Computed values

Crystal	Space group	Theory	Result
ZrCoCuAs	I41/amd	DFT (PBE)	unit-cell volume (Z = 8) 478.4 Å³
CsLiGeF6	P312	HISS	unit-cell volume 152.2 Å³; number of formula units Z 1
LiSrScS3	P21/m	r2SCAN meta-GGA	unit-cell volume 254.3 Å³; number of formula units Z 2; volume per atom 21.19 Å³
ZrSi2CGe2	P3m1	PET-MAD-S 1.6 (machine-learned potential)	unit-cell volume (6 atoms) 100.1 Å³; volume per atom 16.69 Å³
InSe2	C2/m	DFT-LDA	unit-cell volume (12 atoms) 297.1 Å³
Co4Ta2Si3Ge	Amm2	r2SCAN+rVV10	unit-cell volume 252.8 Å³; number of formula units Z 2
PdSi	P213	PET-OMat-S (machine-learned potential)	unit-cell volume 116.1 Å³; number of atoms in the cell 8
BaZnSb2	I4/mmm	r2SCAN+rVV10	unit-cell volume 475.5 Å³; number of atoms in the cell 16; volume per atom 29.72 Å³
Pt3Pd5	I-4m2	BEEF-vdW	unit-cell volume 252.1 Å³; number of formula units Z 2
Ga2Al4AsSb5	P3m1	DFT (PBEsol)	unit-cell volume 335.7 Å³; number of formula units Z 1
CaIn5O8	R-3m	r2SCAN meta-GGA	unit-cell volume (hexagonal axes, 42 atoms) 590.5 Å³
Cs2CrO4	C2/m	DFT (PBE)	unit-cell volume 640.4 Å³; number of atoms in the cell 28
Hf3Pt	Cmcm	HSE06 hybrid DFT	unit-cell volume 334.2 Å³; number of formula units Z 4
MgHg3Te4	P-4m2	N12	unit-cell volume 278.4 Å³; number of formula units Z 1; volume per atom 34.81 Å³
YPt2Ag3	Imm2	r2SCAN+SOC	unit-cell volume 221.5 Å³; number of atoms in the cell 12
CdYAl	P63/mmc	DFT-LDA	unit-cell volume (6 atoms) 128.3 Å³
Mg14Ti7O12N9	P3m1	r2SCAN meta-GGA	unit-cell volume 396.5 Å³; number of formula units Z 1; volume per atom 9.440 Å³
MoSe2	Pa-3	SevenNet-l3i5 (machine-learned potential)	unit-cell volume 242.3 Å³; number of formula units Z 4
LaHgGa	P-6m2	r2SCAN meta-GGA	unit-cell volume (3 atoms) 76.02 Å³
TaSe2	R-3m	rVV10	unit-cell volume (hexagonal axes) 209.0 Å³; number of formula units Z 3
Zr12ZnIn3	P4/mmm	r2SCAN meta-GGA	unit-cell volume 349.1 Å³; number of atoms in the cell 16; volume per atom 21.82 Å³
Zn5S3SeTe	Imm2	Stillinger-Weber (force field)	unit-cell volume 445.1 Å³; number of atoms in the cell 20
SiSeS	Pna21	r2SCAN+rVV10	unit-cell volume (12 atoms) 281.6 Å³
ScTiNi2Pt4	I4/mmm	r2SCAN meta-GGA	unit-cell volume (16 atoms) 228.5 Å³; volume per atom 14.28 Å³